First-principles data

- MgMnCr$_{4}$O$_{8}$ (space group No. 216): r2SCAN+U maximum longitudinal piezoelectric strain coefficient 0.2 pC/N, highest longitudinal piezoelectric stress constant 0.03 C/m², highest e$_{31}$,f of a substrate-clamped film 0.03 C/m², d$_{h}$ 0.0 pC/N, maximum shear piezoelectric coefficient 0.3 pC/N